Simulation summary

Mg2Au4GaSn (R-3m) by r²SCAN → CIELAB lightness L* 91, a* -1, colour coordinate b* -1, metric chroma C*ab 1